Simulation summary

formula  space group  method  result
tetragonal Na<sub>3</sub>BrI<sub>2</sub>  I4/mmm  r²SCAN  cell volume 377.1 Å³; number of formula units Z 2
orthorhombic molybdenum mononitride (MoN)  Pnma  PET-MAD-S 1.6 (machine-learned potential)  cell volume (Z = 4) 80.67 Å³
hexagonal InSbS<sub>2</sub>  P-6m2  PBE  cell volume 113.2 Å³; number of formula units Z 1
hexagonal AuSrSb  P-6m2  r2SCAN+rVV10  cell volume (Z = 1) 84.42 Å³
monoclinic Ge<sub>6</sub>H<sub>18</sub>F<sub>2</sub>N<sub>2</sub>Pd  C2/m  rVV10  cell volume 703.5 Å³; number of atoms in the cell 58; volume per atom 12.13 Å³
trigonal BiSbSSe<sub>2</sub>  P3m1  rVV10  cell volume (5 atoms) 142.9 Å³
cubic bismuth arsenide (BiAs)  Fm-3m  PBE  cell volume (8 atoms) 219.5 Å³
zinc-blende ZnS  -  Stillinger-Weber (force field)  cell volume 158.0 Å³; number of atoms in the cell 8; volume per atom 19.75 Å³
trigonal Cu<sub>2</sub>ZrHfP<sub>2</sub>  P-3m1  r²SCAN  cell volume 89.64 Å³; number of formula units Z 1
rhombohedral KRbH<sub>2</sub>  R3m  SevenNet-0 (machine-learned potential)  cell volume (hexagonal axes) 312.5 Å³; number of formula units Z 3
monoclinic Bi<sub>4</sub>SeTe<sub>5</sub>  C2/m  PET-OMat-S (machine-learned potential)  cell volume 731.9 Å³; number of formula units Z 2
orthorhombic Mo<sub>3</sub>C<sub>2</sub>  Pnnm  r²SCAN  cell volume 231.4 Å³; number of formula units Z 4